- ScNi4Au in F-43m, No. 216: r2SCAN volume of the unit cell 308.2 Å³, number of atoms in the cell 24, volume per atom 12.84 Å³
- Th3N4 in R-3m: r2SCANh unit cell volume (hexagonal axes, 21 atoms) 355.7 Å³
- W4Fe2Ge in I4/mmm, No. 139: r2SCAN volume of the conventional unit cell (Z = 2) 204.5 Å³
- MgCdZnHgS4 in I-4: r2SCAN unit cell volume 371.7 Å³, number of atoms in the cell 16, volume per atom 23.23 Å³